Al₂CuRh (space group P4/mmm, No. 123)
functional: r²SCAN
unit-cell volume: 52.35 Å³
number of atoms in the cell: 4

PdNdGe₂ (space group Cmcm, No. 63)
functional: PET-OMat-S (machine-learned potential)
unit-cell volume: 333.4 Å³
number of formula units Z: 4
volume per atom: 20.84 Å³

1T-chromium ditelluride (space group P3̄m1, No. 164)
functional: r2SCAN+rVV10
unit-cell volume (Z = 1): 78.08 Å³
volume per atom: 26.03 Å³

NiCaSi (space group Imm2, No. 44)
functional: r²SCAN
unit-cell volume: 207.0 Å³
number of atoms in the cell: 12

C₆H₁₂CuN₆O₁₀ (space group P1̄, No. 2)
functional: r2SCAN+U+rVV10
unit-cell volume: 311.2 Å³
number of atoms in the cell: 35
volume per atom: 8.890 Å³

Al₂PAs (space group R3m, No. 160)
functional: MACE-MPA-0 (machine-learned potential)
unit-cell volume (hexagonal axes): 263.2 Å³
number of formula units Z: 3
volume per atom: 21.93 Å³

Sn₃SiGeC₃ (space group R3m, No. 160)
functional: PBE
unit-cell volume (hexagonal axes): 419.6 Å³
number of formula units Z: 3
volume per atom: 17.48 Å³

VIn₂F₆ (space group P2₁/c, No. 14)
functional: r²SCAN
unit-cell volume: 305.5 Å³
number of atoms in the cell: 18
volume per atom: 16.97 Å³